First-principles data

## PtS (P42/mmc), -2% biaxial strain in the (001) plane
DFT (PBEsol) results
isotropic shear modulus μ (Hill approximation): 32.97 GPa
Hill-averaged Young's modulus: 92.56 GPa
C11: 217.0 GPa
C12: 76.60 GPa
C13: 154.9 GPa

## Ga<sub>2</sub>S<sub>2</sub>Se (Imm2), +2.4% biaxial strain in the (100) plane, other dimensions held
PET-MAD-S 1.6 (machine-learned potential) results
lowest Γ-point phonon frequency excluding acoustic modes (imaginary reported as negative): 53.80 cm-1

## Ta (tantalum) (Im-3m)
PET-OMAD-S (machine-learned potential) results
ν<sub>H</sub>: 0.431
longitudinal acoustic velocity (polycrystalline average): 3.527 km/s
shear sound speed (polycrystalline): 1.230 km/s
θ<sub>D</sub> from elastic constants: 159.9 K
experiment: Poisson's ratio 0.3386 (298 K, quasi-isotropic), longitudinal speed of sound 4.158 km/s (cubic, 0 K), transverse speed of sound 2036 m/s (293 K), Debye temperature 230 K (calorimetric, low temperature)

## K<sub>2</sub>ThO<sub>3</sub> (C2/m)
DFT (r2SCAN) results
net magnetic moment μ: 0.00 μB/atom

## AlB2-type titanium diboride
phonons alone in r²SCAN, at 300 K results
electron MFP at 300 K from r²SCAN: 37.8 nm

## CsCrCl3 (C2/c)
DFT (r2SCAN) results
maximum on-site magnetic moment: 3.39 μ_B
magnetisation μ<sub>0M</sub>: 0.00 T
E(lowest non-FM order) − E(FM): -47 meV per magnetic atom
experiment: CsCrCl3 (phase not stated): ordered moment 3.2 μB (for Cr, neutron diffraction)

## Na2VIO7 (P-1)
r²SCAN+U results
net magnetic moment μ: 0.00 μB/atom

## NbVN2 (P-6m2)
DFT (r2SCAN) results
average DOS within approximately ±0.2 eV of the Fermi level: 0.114 states/eV per atom

## TiBiFe2O6 (R3, #146)
MACE-MPA-0 (machine-learned potential) results
isotropic shear modulus μ (Hill approximation): 32.44 GPa
Hill-averaged Young's modulus: 89.50 GPa
C11: 201.5 GPa
C12: 105.5 GPa
C13: 88.37 GPa
C33: 160.2 GPa

## Cr (Im-3m)
WC results
average DOS within approximately ±0.2 eV of the Fermi level: 0.681 states/eV per atom
average v<sub>F</sub>: 5.449 10⁵ m/s
free-carrier plasma energy averaged over all directions: 7.364 eV
⟨ρλ⟩ (orientational average): 5.716 10⁻¹⁶ Ω m²

## AgSnP<sub>2</sub>Se<sub>6</sub> (C2)
r²SCAN+rVV10 results
formation enthalpy: -0.21 eV/atom

## CaSi, (001) film, about 8 Å thick, with Ba for the outermost Ca
DFT (PBE) results
mean distance to the closest neighbouring atom: 2.751 Å
vertical distance between the top and bottom atoms: 7.078 Å
shortest interatomic distance between a substituted site and the remainder of the film: 3.227 Å

## ZrS2Br2 (P-1), (001) surface
r²SCAN+rVV10 results
surface ionization energy (IE) calculated with a semilocal XC functional: 6.15 eV
depth of the conduction band minimum below the vacuum level in semilocal DFT: 4.57 eV

## AuGeAs (Cc)
optB86b-vdW results
energy above the lowest-energy combination of other phases: -65 meV/atom

## zinc-blende GaAs (F-43m), +1.5% shear strain between [110] and [001]
PBE+D3 results
remark: doubtful: the gap is so narrow that the bands may be inverted
orientationally averaged effective hole mass (harmonic average): 0.044 m_0
experiment: unstrained GaAs (zincblende, F-43m): hole mass 0.45 m_e

## ordered AlP<sub>0.5</sub>Sb<sub>0.5</sub> (P-4m2), +2% uniaxial strain along [100]
PBEsol0 results
theoretical band-gap energy: 1.78 eV

## LiZnI<sub>5</sub> (P1)
DFT (r2SCAN) results
net magnetic moment μ: 0.00 μB/atom

## LiRhPtAl (F-43m)
DFT (PBEsol) results
net magnetic moment μ: 0.00 μB/atom

## Nb<sub>4</sub>CN<sub>2</sub> (I4/mmm)
DFT (PBEsol) results
lowest Γ-point phonon frequency excluding acoustic modes (imaginary reported as negative): 153.7 cm-1
phonon contribution to the basal-plane electrical resistivity at 300 K: 32.37 μΩ cm
ρ<sub>ph</sub>(300 K) along c: 37.70 μΩ cm
electron-phonon coupling parameter: 0.715
electron mean free path at 300 K: 3.604 nm

## PdS (palladium sulfide) (P6<sub>3</sub>/mmc)
DFT (r2SCAN) results
average DOS within approximately ±0.2 eV of the Fermi level: 0.470 states/eV per atom
average v<sub>F</sub>: 4.353 10⁵ m/s
free-carrier plasma energy averaged over all directions: 4.590 eV
intraband plasma frequency ω<sub>p</sub> (E ∥ ab): 3.744 eV
ħω_p,c: 5.931 eV
⟨ρλ⟩ (orientational average): 13.97 10⁻¹⁶ Ω m²

## POBrCl<sub>4</sub> (Cm)
hybrid DFT (HSE06) results
theoretical minimum vertical gap between the valence and conduction bands: 3.97 eV

## BeTe (beryllium telluride) (F-43m), +2.4% biaxial strain in the (110) plane
HSEsol results
theoretical smallest direct gap: 3.970 eV
experiment: unstrained BeTe (zinc blende, F-43m): smallest direct gap 4.1 eV (300 K, optical reflection)

## ScRhO<sub>3</sub> (R-3)
r²SCAN+rVV10 results
mean atomic volume: 11.1 Å³/atom

## RbCdBO<sub>3</sub> (P2<sub>1</sub>3)
hybrid DFT (HSE06) results
theoretical minimum vertical gap between the valence and conduction bands: 3.45 eV
density ρ: 4.22 g/cc
energy above the lowest-energy combination of other phases: -13 meV/atom